Formula & Space group & Method & Result \\
\hline
Ga$_2$NiPt$_4$Sc & P4/mmm & r²SCAN & average QTAIM atomic volume of Sc 9.1 Å3; average QTAIM atomic volume of Ni 10.6 Å3; average QTAIM atomic volume of Pt 18.7 Å3; average QTAIM atomic volume of Ga 11.4 Å3 \\
SrAuGa & Imm2 & r²SCAN & average QTAIM atomic volume of Sr 18.9 Å3; average QTAIM atomic volume of Au 30.6 Å3; average QTAIM atomic volume of Ga 22.1 Å3 \\
C3H6O2 & Pnma & r²SCAN+rVV10 & average QTAIM atomic volume of C 7.9 Å3; average QTAIM atomic volume of H 5.6 Å3; average QTAIM atomic volume of O 16.0 Å3 \\
MoO$_4$Sr & C2/m & r²SCAN & average QTAIM atomic volume of Sr 18.1 Å3; average QTAIM atomic volume of Mo 11.5 Å3; average QTAIM atomic volume of O 20.3 Å3 \\